Q: What does PBE give for rock-salt SnSe (space group Fm-3m)?
A: The unit cell volume is 226.0 Å³ and the number of formula units Z is 4.

Task: estimate the PET-OMAD-S (machine-learned potential) result for ZrNi2Si2 (space group Fmmm).
Answer: cell volume 268.4 Å³, number of atoms in the cell 20 and volume per atom 13.42 Å³

Task: estimate the SevenNet-0+D3(BJ) (machine-learned potential) result for SnGeO4 (space group C2/m).
Answer: volume of the unit cell 322.7 Å³ and number of formula units Z 4

Q: What does PET-MAD-S 1.6 (machine-learned potential) give for ZrGe2 (space group Cmcm)?
A: The cell volume V (12 atoms) is 219.9 Å³ and the volume per atom is 18.33 Å³.

Task: estimate the r²SCAN+rVV10 result for Pb4Bi2S7 (space group Cmcm).
Answer: unit cell volume (52 atoms) 1353 Å³

Q: What does r2SCAN give for ReNiOs2 (space group Cmcm)?
A: The volume of the unit cell (Z = 4) is 212.6 Å³ and the volume per atom is 13.29 Å³.

Task: estimate the PET-OMat-S (machine-learned potential) result for Sc2C (space group P-3m1).
Answer: cell volume V 54.21 Å³ and number of formula units Z 1

Task: estimate the r2SCAN result for Rb2CaHfO4 (space group P2/c).
Answer: unit cell volume (Z = 2) 256.6 Å³ and volume per atom 16.04 Å³

Task: estimate the PBEsol result for NaLiO2 (space group P63/mmc).
Answer: cell volume V 81.23 Å³ and number of formula units Z 2

Q: What does r²SCAN+rVV10 give for AgSbS2 (space group P2/c)?
A: The unit cell volume (Z = 2) is 195.7 Å³ and the volume per atom is 24.46 Å³.

Q: What does r2SCAN give for RbMoBr6 (space group R-3m)?
A: The unit cell volume (hexagonal axes) is 799.6 Å³, the number of formula units Z is 3 and the volume per atom is 33.32 Å³.

Task: estimate the LDA result for Cs2Ag3I2Br3 (space group C2/m).
Answer: conventional cell volume (20 atoms) 619.6 Å³

Task: estimate the r2SCAN result for WNi2 (space group P6/mmm).
Answer: unit cell volume 36.20 Å³ and number of atoms in the cell 3

Q: What does PBE give for HfZrTi2O8 (space group Imm2)?
A: The unit cell volume is 282.8 Å³ and the number of formula units Z is 2.

Task: estimate the r²SCAN+rVV10 result for Nb2SiTe4 (space group P-1).
Answer: cell volume 361.9 Å³, number of atoms in the cell 14 and volume per atom 25.85 Å³

Task: estimate the r2SCAN result for CuZn2InSe4 (space group I-42m).
Answer: unit cell volume 378.1 Å³ and number of formula units Z 2

Q: What does r2SCAN give for NaPd3Sn2 (space group P6mm)?
A: The unit cell volume is 122.4 Å³, the number of atoms in the cell is 6 and the volume per atom is 20.40 Å³.

Q: What does r²SCAN+D3(BJ)-ATM+SOC give for AgZnSH (space group R-3m)?
A: The unit-cell volume (hexagonal axes) is 365.2 Å³ and the number of atoms in the cell is 24.

Task: estimate the r²SCAN+rVV10 result for BaY2S4 (space group P-4m2).
Answer: cell volume V 165.5 Å³ and number of formula units Z 1

Task: estimate the r2SCAN result for Sc2MgAl (space group Fm-3m).
Answer: volume of the conventional unit cell (Z = 4) 331.8 Å³ and volume per atom 20.74 Å³

Q: What does PBEsol give for SiC (space group P63/mmc)?
A: The unit cell volume (4 atoms) is 33.39 Å³ and the volume per atom is 8.347 Å³.

Task: estimate the PET-MAD-S 1.6 (machine-learned potential) result for TaHfC2 (space group P63mc) (remark: doubtful: it relaxed to a cell whose proportions differ from the given one's by over 8%).
Answer: unit cell volume (8 atoms) 118.5 Å³

Q: What does r2SCAN give for MnCoB4 (space group P21/m)?
A: The volume of the unit cell is 86.40 Å³ and the number of atoms in the cell is 12.

Task: estimate the PBE result for NbV3O8 (space group P2/m).
Answer: cell volume 127.9 Å³, number of formula units Z 1 and volume per atom 10.66 Å³